Computed values

| Crystal | Symmetry | Case | measured | Method | Result |
|---|---|---|---|---|---|
| trigonal As2CaMn2 | P-3m1, no. 164 | - | - | r2SCAN+rVV10 | effective mass of electrons 1.02 m_0 |
| tetragonal Be5Ti3 | P4/mmm, no. 123 | - | - | DFT (r2SCAN) | modulus of rigidity (G) 96 GPa; E-modulus 227 GPa |
| orthorhombic Br2Li5N | Immm, no. 71 | - | - | r2SCAN, of the electrons alone | refractive index 1.857; birefringence magnitude 0.027 |
| B2 TlY | - | - | - | PBEsol with the coupling to phonons | electronic specific heat coefficient γ 5.12 mJ/(mol K²) |
| rhombohedral PTe2Ti2 | R-3m, no. 166 | two-dimensional crystal, number of layers: 2 | - | optB88-vdW | cleavage energy 0.39 J/m2 |
| rhombohedral Be14Ni3Sc2 | R-3m, no. 166 | - | - | DFT (PBE) | volume 10.0 Å^3/atom |
| cubic elpasolite Br6Cs2LaLi | - | - | Br6Cs2LaLi (elpasolite, Fm-3m): density = 4.2 g/cm³ (single crystal, Ce-doped) | hybrid DFT (HSE06) | calculated direct gap E_g^dir 5.39 eV; calculated density 4.01 g/cm3; E_hull (compound itself excluded from the hull) 20 meV/atom |
| monoclinic Co2GeSi | P21, no. 4 | strained +3% in shear between [001] and [010] | - | DFT (LDA) | calculated band gap 0.00 eV |
| orthorhombic GeMgMn2 | Cmcm, no. 63 | - | - | DFT (r2SCAN) | calculated density 5.45 g/cm3; E_hull (compound itself excluded from the hull) 125 meV/atom; cohesive energy per atom 3.11 eV atom⁻¹; DOS at the Fermi level 0.41 per eV per atom |
| ThPd3 | Pm-3m | - | - | DFT (PBEsol) | smallest principal value of the phonon-limited resistivity tensor at room temperature 22.64 μΩ·cm; ρ_max/ρ_min over crystal directions 1.00; electron-phonon resistivity at 77 K in the Ziman approximation 4.90 μΩ·cm; phonon-limited TCR at room temperature 0.34 % per K; Drude transport lifetime τ_tr at room temperature 63.6 fs; plasma frequency (PBEsol) 1.84 eV |
| CdTe grown at 1000 °C (anion share 0.2) with P at a doping level of 10^17.75 cm⁻³ | - | - | - | r2SCAN | base-10 logarithm of the hole concentration per cm³ 17.85; acceptor ionisation energy 0.0498 eV; log₁₀ solid solubility (cm⁻³) 19.92; supersaturation Δμ -0.987 eV |
| tetragonal Ba3O3Rb | I4/mmm, no. 139 | - | - | DFT (r2SCAN) | calculated density 4.01 g/cm3; cohesive energy per atom 4.45 eV atom⁻¹; DOS at the Fermi level 0.175 per eV per atom |
| BaPbCl4 | P4/mmm | - | - | DFT (r2SCAN) | ΔH_f -2.16 eV atom⁻¹ |
| 1T-SSeSn | - | +2% biaxial strain parallel to (0001) | - | PBE+D3(BJ) | softest optical mode frequency at q = 0 (negative if unstable) 142.1 cm^-1 |
| hexagonal OSr | P63/mmc, no. 194 | - | OSr (Fm-3m): formation enthalpy = -590.4 kJ/mol (298 K) | r2SCAN+rVV10 | ΔH_f -3.00 eV atom⁻¹ |
| CrPSe3 | C2/m | - | - | r2SCAN+rVV10 | max. atomic moment 3.09 μ_B; saturation magnetisation μ_0M_s 0.34 T; modulus of the electron spin polarization P(E_F) 38 %; energy change from FM to the most stable non-FM ordering 5 meV per magnetic atom |
| trigonal Bi2F7Rb | P-3m1, no. 164 | - | - | r2SCAN+rVV10 | ΔH_f -2.70 eV atom⁻¹ |
| monoclinic Na2Se3Si | Cc, no. 9 | - | - | hybrid DFT (HSE06) | calculated direct gap E_g^dir 3.29 eV |
| TaAsI | P-6m2 | - | - | DFT (LDA) | softest optical mode frequency at q = 0 (negative if unstable) 38.06 cm^-1 |
| SrGa4As4 | P-3m1 | temperature: 300, grain: 50 | - | DFT (r2SCAN) | maximum directional lattice thermal conductivity at room temperature from the Boltzmann transport equation with r2SCAN 11.46 W m-1 K-1; Tr(κ_L)/3 of the isotopically pure material at room temperature (BTE, r2SCAN functional) 10.79 W m-1 K-1; Γ_4ph/Γ_total of heat-carrying phonons at room temperature (r2SCAN, BTE) 7 %; thermal-conductivity-weighted median phonon mean free path at room temperature from r2SCAN BTE calculations 44.5 nm; aa component of the lattice thermal conductivity tensor at room temperature (BTE with r2SCAN force constants) 11.46 W m-1 K-1; b-axis κ_l at room temperature obtained by solving the BTE with the r²SCAN functional 11.46 W m-1 K-1 |
| orthorhombic C4N4PtZn | Pccm, no. 49 | - | - | DFT (r2SCAN) | calculated density 3.25 g/cm3; E_hull (compound itself excluded from the hull) 225 meV/atom; cohesive energy per atom 5.58 eV atom⁻¹ |
| trigonal BaCd3Te4 | P3121, no. 152 | - | - | r2SCAN+rVV10 | calculated density 5.49 g/cm3; E_hull (compound itself excluded from the hull) 180 meV/atom; cohesive energy per atom 2.77 eV atom⁻¹ |
| Pb6SeTe5 | C2/m | +1.2% biaxial strain in the (100) plane | - | HSE06@PBE | calculated minimum vertical band gap 1.085 eV |
| tetragonal ORb4Sb2Sr2 | I4/mmm, no. 139 | - | - | r2SCAN+rVV10 | calculated density 4.47 g/cm3; E_hull (compound itself excluded from the hull) 82 meV/atom; cohesive energy per atom 2.89 eV atom⁻¹ |